We ran HSEsol on YInPb2O7 in Imma, no. 74 (with the lattice vectors of YInRu2O7) and found that its calculated E_g^dir is 2.186 eV.
We ran LC-ωPBE on Sc2S3 in Fddd, no. 70 (+0.8% [001] uniaxial strain) and found that its calculated E_g^dir is 6.767 eV. In experiments on unstrained Sc2S3 (Fddd), the band gap is 2.8 eV.
We ran HSE06+D3 on BiOF in R-3m (+1.5% shear strain between [1-100] and [0001]) and found that its calculated E_g^dir is 4.484 eV, its strain energy E_s is 0.461 meV/atom and its tangential stress is 0.491 GPa. As measured, unstrained BiOF (P4/nmm) has a band gap of 3.6 eV (approximate value).
When InGaB2P4 in Amm2, no. 38 is calculated with HSE, the calculated E_g^dir is 1.102 eV.